First-principles data

| crystal | symmetry | theory | cell volume V (Z = 2) [Å³] |
|---|---|---|---|
| AuCuAgNaS2 | P4/nmm | r2SCAN | 227.8 |